Calculated properties

formula & space group & case & functional & remark & result & expt. \\
\hline
intermetallic HfNiIrGa & F-43m & - & r²SCAN & - & interband ε2 at 0.5 eV 75; interband ε2 at 0.75 eV 92; interband ε2 at 1 eV 55; interband ε2 at 1.25 eV 13; interband ε2 at 1.5 eV 12; interband ε2 at 2 eV 15 & - \\
intermetallic HfTiGa2 & P4/mmm & - & r²SCAN & - & Ti spin moment magnitude (with SOC) 0.49 Bohr magnetons & - \\
strontium orthogermanate & Fddd & vacant oxygen site (Va(O)) & r²SCAN with HSE06 band edges & further charges may be stable & transition level ε(2+/0) measured from the VBM 2.48 eV; transition level ε(2+/0) measured down from the CBM 2.75 eV & - \\
LiCa4B3N6 & Im-3m & - & r²SCAN+rVV10 & - & mass density 2.68 g cm⁻³; energy relative to competing phases -47 meV per atom; cohesive energy 5.54 eV per atom & density 2.615 g/cm³ (cubic, X-ray density) \\